{"formula": "YPdRuO5", "sg": "P2_1/m", "xc": "DFT (r2SCAN)", "total magnetic moment per formula unit [μB]": 0.00}